- D022 TaAl$_{3}$: r²SCAN density 6.95 g/cm³, cohesive energy 5.05 eV/atom, states at Fermi level 0.16 per eV per atom [lab value: density = 7.02 g/cm³ (given as specific gravity), cohesive energy = 4.79 eV per atom (DO22, derived from heat of formation)]
- AgSbP$_{2}$ (I$\bar{4}$2d): r²SCAN+rVV10 density 5.06 g/cm³, energy above competing phases 240 meV/atom, cohesive energy 3.06 eV/atom